formula	space group	functional	result
monoclinic CuF2	P21/c	r2SCAN+U	cell volume (6 atoms) 68.52 Å³
C5 Mo2 Si3	R3m	SOGGA	unit cell volume (hexagonal axes) 333.4 Å³; number of formula units Z 3
intermetallic ScRuZn2	I4/mmm	PBEsol	unit cell volume 117.2 Å³; number of atoms in the cell 8
NbV5C4	P4/m	r2SCAN	unit-cell volume 97.97 Å³; number of atoms in the cell 10; volume per atom 9.797 Å³
BaSr3S4 (barium strontium sulfide)	P4/mmm	rSCAN	volume of the unit cell 232.1 Å³; number of formula units Z 1
intermetallic Co4Hf3Ga	Im-3m	MACE-MPA-0 (machine-learned potential)	conventional cell volume (16 atoms) 234.5 Å³; volume per atom 14.66 Å³
VIr4Si5 (vanadium iridium silicide)	P3m1	PBEsol	unit-cell volume 153.0 Å³; number of atoms in the cell 10
CaCuSbTe3	P21/m	SG4	cell volume V (12 atoms) 335.2 Å³
intermetallic Ru4Co2MnNi	Amm2	PET-OMat-S (machine-learned potential)	unit-cell volume 195.1 Å³; number of atoms in the cell 16
Li7Pr2C (lithium praseodymium carbide)	P2/m	r2SCAN+rVV10	cell volume V 456.4 Å³; number of atoms in the cell 20; volume per atom 22.82 Å³
ordered Ge1.5Si1.5N4	Pm	WC	volume of the unit cell 162.0 Å³; number of atoms in the cell 14
Nb2TaVC2 (niobium tantalum vanadium carbide)	Cm	PET-OMat-S (machine-learned potential)	unit cell volume (Z = 2) 161.3 Å³